Zr₅CN₄ (R3̄m) / r2SCAN meta-GGA / Tc (μ* = 0.10): 13 K / Tc (μ* = 0.16): 6.8 K